zincblende CSn (space group F-43m, #216)
functional: r²SCAN
unit cell volume (8 atoms): 128.6 Å³

cubic strontium titanium platinum oxide Sr2TiPtO6 (space group Fm-3m, #225)
functional: optB88-vdW
conventional cell volume: 496.9 Å³
number of atoms in the cell: 40

stannite-type CdCu2SiTe4
functional: PET-MAD-S 1.6 (machine-learned potential)
cell volume V (16 atoms): 448.6 Å³

rhombohedral GeO4Zr (space group R-3m, #166)
functional: PBEsol
unit cell volume (hexagonal axes, Z = 3): 180.2 Å³

trigonal lanthanum yttrium lutetium oxide La3Y2LuO9 (space group P3m1, #156)
functional: HSE06
unit cell volume: 221.5 Å³
number of formula units Z: 1
volume per atom: 14.77 Å³

CaGa2Sb (space group P4/mmm)
functional: r²SCAN
cell volume: 91.82 Å³
number of formula units Z: 1

farringtonite Mg3(PO4)2 (space group P21/c)
functional: HSE06+D3
cell volume V: 308.6 Å³
number of formula units Z: 2

monoclinic Ge3PdPtSiV6 (space group Pm, #6)
functional: PBEsol
conventional cell volume (Z = 1): 163.6 Å³

monoclinic yttrium silver oxide Y4Ag4O9 (space group Cm, #8)
functional: r²SCAN
unit cell volume (Z = 2): 526.7 Å³

tetragonal Mg8O16SiTi3 (space group P-4m2, #115)
functional: r²SCAN
volume of the conventional unit cell: 286.2 Å³
number of formula units Z: 1
volume per atom: 10.22 Å³

tetragonal Ti5Cu3 intermetallic (space group P4/mmm, #123)
functional: HSE06
unit cell volume (8 atoms): 120.7 Å³

antiperovskite OSnSr3
functional: AM05
volume of the conventional unit cell: 133.8 Å³
number of formula units Z: 1

CoSnO3 (space group R-3)
functional: CHGNet 0.3.0 (machine-learned potential)
conventional cell volume (hexagonal axes, Z = 6): 352.2 Å³

Mg3Zn2CdTe6 (space group P31m)
functional: MACE-MPA-0 (machine-learned potential)
unit cell volume: 400.5 Å³
number of atoms in the cell: 12

trigonal O8RbSe2Y (space group P-3m1, #164)
functional: r²SCAN
unit-cell volume (12 atoms): 223.6 Å³
volume per atom: 18.63 Å³

Ca3Mg4 (space group P63/m)
functional: r²SCAN
conventional cell volume: 427.3 Å³
number of formula units Z: 2

tetragonal BFe2
functional: PBE
cell volume V (12 atoms): 108.0 Å³

IrAu7 (space group Fm-3m)
functional: MACE-MPA-0 (machine-learned potential)
cell volume V (32 atoms): 559.2 Å³

Mg4HgSeTe4 (space group Imm2)
functional: PBEsol
volume of the unit cell: 643.7 Å³
number of formula units Z: 2
volume per atom: 32.18 Å³

monoclinic GaMgN3Si (space group Cc, #9)
functional: r²SCAN
unit cell volume (24 atoms): 260.7 Å³

orthorhombic lead zirconium oxide PbZrO3 (space group Amm2, #38)
functional: LDA
unit cell volume: 141.5 Å³
number of formula units Z: 2

Mg14Cd6Zn14SnSe35 (space group Cm)
functional: HSEsol
volume of the conventional unit cell: 3492 Å³
number of formula units Z: 2
volume per atom: 24.94 Å³

Pd3Te2 (space group R32)
functional: optB88-vdW
unit cell volume (hexagonal axes, 15 atoms): 328.8 Å³

TlNbO3 (space group P4mm)
functional: SevenNet-0 (machine-learned potential)
unit cell volume: 87.09 Å³
number of atoms in the cell: 5